Task: estimate the r2SCAN result for AmLaLiSbO6 (space group P-1, No. 2).
Answer: electron DOS mass m_de 3.6 m_0, N_c at 300 K 1.7e+20 per cm³, energy distance to the next-lowest conduction band with the same spin orientation 0.05 eV, E_CBM(opposite spin) − E_CBM 2.41 eV, effective mass (holes) 19 m_0 and valence band DOS mass 12 m_0